DFT results

Sr2CaB2O6 [C2/m], n-type carriers
functional: r²SCAN with spin–orbit coupling
maximum S²σ/τ at 300 K: 3.3 ×10¹⁰ W/(m K² s)
maximum S²σ/τ at 600 K: 9.1 ×10¹⁰ W/(m K² s)
maximum S²σ/τ at 900 K: 16 ×10¹⁰ W/(m K² s)

niobium sulfide (Nb3S5) [P1], positive charge carriers (holes)
functional: r²SCAN with spin–orbit coupling
remark: The undoped crystal's own electrons and holes change the coefficient by 10 μV/K or more up to 10²⁰ per cm³ at 300 K, up to 10²⁰ at 600 K and up to 10²⁰ at 900 K, and the second set's often at heavier doping and lower temperature too. Those values hang on the overlap, and on giving electrons and holes the same relaxation time. r2SCAN can close a real gap. HSE06 gives these bands no gap
maximum S²σ/τ at 300 K: 2.8 ×10¹⁰ W/(m K² s)
maximum S²σ/τ at 600 K: 6.4 ×10¹⁰ W/(m K² s)
maximum S²σ/τ at 900 K: 9.3 ×10¹⁰ W/(m K² s)

calcium magnesium antimonide (CaMg2Sb2) [P-3m1], n-type carriers
functional: r²SCAN with spin–orbit coupling
remark: The undoped crystal's own electrons and holes change the coefficient by 10 μV/K or more up to 10¹⁸ per cm³ at 900 K, and the second set's often at heavier doping and lower temperature too. Those values hang on the gap, and on giving electrons and holes the same relaxation time. r2SCAN usually makes a gap too narrow. HSE06 gives these bands a gap of 1.14 eV
maximum S²σ/τ at 300 K: 16 ×10¹⁰ W/(m K² s)
maximum S²σ/τ at 600 K: 44 ×10¹⁰ W/(m K² s)
maximum S²σ/τ at 900 K: 74 ×10¹⁰ W/(m K² s)

ordered In1.75Ga0.25O3 [C2/c], positive charge carriers (holes)
functional: r²SCAN with spin–orbit coupling
remark: The holes are so heavy that they may hop rather than move in bands, which the calculation assumes
maximum S²σ/τ at 300 K: 13 ×10¹⁰ W/(m K² s)
maximum S²σ/τ at 600 K: 16 ×10¹⁰ W/(m K² s)
maximum S²σ/τ at 900 K: 16 ×10¹⁰ W/(m K² s)

strontium rhodium tantalum oxide (Sr2RhTaO6) [I4/m], n-type carriers
functional: r²SCAN with spin–orbit coupling
maximum power factor divided by relaxation time at 300 K with a Seebeck coefficient magnitude of at least 100 μV/K: 15 ×10¹⁰ W/(m K² s)

CuBiSF2 [Cmcm], n-type carriers
functional: r²SCAN with spin–orbit coupling
maximum S²σ/τ at 300 K: 3.8 ×10¹⁰ W/(m K² s)
maximum S²σ/τ at 600 K: 15 ×10¹⁰ W/(m K² s)
maximum S²σ/τ at 900 K: 29 ×10¹⁰ W/(m K² s)

K3LiP2O7 [C2221], holes
functional: HSE06 with spin–orbit coupling
remark: The holes are so heavy that they may hop rather than move in bands, which the calculation assumes
maximum S²σ/τ at 300 K: 6.0 ×10¹⁰ W/(m K² s)
maximum S²σ/τ at 600 K: 5.7 ×10¹⁰ W/(m K² s)
maximum S²σ/τ at 900 K: 4.9 ×10¹⁰ W/(m K² s)

lanthanum molybdenum oxide (LaMoO5) [P2_1/c], positive charge carriers (holes)
functional: HSE06 with spin–orbit coupling
remark: The holes are so heavy that they may hop rather than move in bands, which the calculation assumes
maximum S²σ/τ at 300 K: 3.4 ×10¹⁰ W/(m K² s)
maximum S²σ/τ at 600 K: 2.0 ×10¹⁰ W/(m K² s)
maximum S²σ/τ at 900 K: 1.4 ×10¹⁰ W/(m K² s)

magnesium molybdenum oxide (MgMoO4) [I4_1/amd], positive charge carriers (holes)
functional: HSE06 with spin–orbit coupling
maximum S²σ/τ at 300 K: 31 ×10¹⁰ W/(m K² s)
maximum S²σ/τ at 600 K: 52 ×10¹⁰ W/(m K² s)
maximum S²σ/τ at 900 K: 59 ×10¹⁰ W/(m K² s)

barium tungsten oxide (BaWO4) [Cmcm], n-type carriers
functional: r²SCAN with spin–orbit coupling
maximum power factor divided by relaxation time at 300 K with a Seebeck coefficient magnitude of at least 100 μV/K: 3.6 ×10¹⁰ W/(m K² s)

antifluorite Na2O, n-type carriers
functional: HSE06 with spin–orbit coupling
maximum S²σ/τ at 300 K: 2.5 ×10¹⁰ W/(m K² s)
maximum S²σ/τ at 600 K: 7.0 ×10¹⁰ W/(m K² s)
maximum S²σ/τ at 900 K: 13 ×10¹⁰ W/(m K² s)

CdGeO3 ilmenite [R-3], holes
functional: r²SCAN with spin–orbit coupling
maximum S²σ/τ at 300 K: 42 ×10¹⁰ W/(m K² s)
maximum S²σ/τ at 600 K: 52 ×10¹⁰ W/(m K² s)
maximum S²σ/τ at 900 K: 56 ×10¹⁰ W/(m K² s)

C9H6O7Sr [P-1], n-type carriers
functional: HSE06 with spin–orbit coupling
remark: The electrons are so heavy that they may hop rather than move in bands, which the calculation assumes
maximum S²σ/τ at 300 K: 2.6 ×10¹⁰ W/(m K² s)
maximum S²σ/τ at 600 K: 2.0 ×10¹⁰ W/(m K² s)
maximum S²σ/τ at 900 K: 1.5 ×10¹⁰ W/(m K² s)

Na3NpO6H2 [Fdd2], n-type carriers
functional: HSE06 with spin–orbit coupling
remark: The electrons are so heavy that they may hop rather than move in bands, which the calculation assumes
maximum S²σ/τ at 300 K: 0.31 ×10¹⁰ W/(m K² s)
maximum S²σ/τ at 600 K: 0.16 ×10¹⁰ W/(m K² s)
maximum S²σ/τ at 900 K: 0.11 ×10¹⁰ W/(m K² s)

Hg2As3Br [C2/c], electrons
functional: HSE06 with spin–orbit coupling
maximum power factor divided by relaxation time at 300 K with a Seebeck coefficient magnitude of at least 100 μV/K: 7.0 ×10¹⁰ W/(m K² s)

GaCaSbO5 [C2/c], n-type carriers
functional: r²SCAN with spin–orbit coupling
maximum S²σ/τ at 300 K: 2.5 ×10¹⁰ W/(m K² s)
maximum S²σ/τ at 600 K: 6.8 ×10¹⁰ W/(m K² s)
maximum S²σ/τ at 900 K: 12 ×10¹⁰ W/(m K² s)